Compound	Symmetry	Functional	Result
Co3N	P6322	DFT (r2SCAN)	volume of the conventional unit cell 77.36 Å³; number of formula units Z 2
(H3O)Br·H2O	Pmc21, No. 26	r2SCAN+rVV10	unit cell volume 175.0 Å³; number of formula units Z 2
KBaP	F-43m, No. 216	DFT (LDA)	unit cell volume 411.9 Å³; number of atoms in the cell 12; volume per atom 34.32 Å³
DyZn5	P6/mmm, No. 191	DFT (r2SCAN)	volume of the unit cell (6 atoms) 98.70 Å³
PdZn3	I4/mmm, No. 139	DFT (r2SCAN)	cell volume V 111.0 Å³; number of atoms in the cell 8
AuGePSe	R3m, No. 160	HSE12s	conventional cell volume (hexagonal axes, 12 atoms) 272.0 Å³
Al4PAsSb2	R3m, No. 160	DFT (PBE)	cell volume V (hexagonal axes) 625.3 Å³; number of formula units Z 3; volume per atom 26.05 Å³
Cs2CdHgCl6	Fm-3m	PET-MAD-S 1.6 (machine-learned potential)	unit cell volume 1186 Å³; number of formula units Z 4; volume per atom 29.65 Å³
Si2GeC	P3m1	r2SCAN+SOC	unit cell volume 60.83 Å³; number of formula units Z 1
La2MgNiBi	P4/mmm, No. 123	r2SCAN+rVV10	unit-cell volume 138.2 Å³; number of atoms in the cell 5
Pd	Fm-3m	DFT (PBE)	volume of the conventional unit cell (4 atoms) 61.13 Å³
Ni4Sn3Sb	Cm, No. 8	WC	cell volume V 268.6 Å³; number of formula units Z 2
Na2Pd5AlI2Br2	I4/mmm, No. 139	DFT (r2SCAN)	unit-cell volume (24 atoms) 568.3 Å³
YNi4P2	P42/mnm, No. 136	DFT (r2SCAN)	unit cell volume 178.2 Å³; number of formula units Z 2
ordered InP0.5As0.25Sb0.25	Pmm2, No. 25	DFT (LDA)	conventional cell volume (8 atoms) 221.1 Å³
Ra2HgSe2	P4/nmm, No. 129	HSEsol	cell volume V 358.1 Å³; number of atoms in the cell 10; volume per atom 35.81 Å³
chalcopyrite copper aluminum ditelluride	-	DFT (r2SCAN)	unit-cell volume 438.2 Å³; number of formula units Z 4
NaLiC2	C2/c, No. 15	DFT (PBE)	unit cell volume 241.0 Å³; number of formula units Z 4
PbGeO2	P4/nmm, No. 129	DFT (LDA)	volume of the conventional unit cell (Z = 2) 129.0 Å³; volume per atom 16.12 Å³
rocksalt scandium arsenide	-	r2SCAN+rVV10	volume of the unit cell 162.5 Å³; number of formula units Z 4
PtAuZn2	P4/mmm, No. 123	DFT (r2SCAN)	conventional cell volume 119.2 Å³; number of formula units Z 2
SrMg2Au2Pb2	R-3m, No. 166	rMS-RPBEl	conventional cell volume (hexagonal axes) 530.0 Å³; number of atoms in the cell 21; volume per atom 25.24 Å³
Ca3AlGe2	Pnma	DFT (r2SCAN)	unit cell volume (Z = 4) 623.3 Å³
AgIn	P3m1, No. 156	PW91	cell volume (4 atoms) 87.12 Å³; volume per atom 21.78 Å³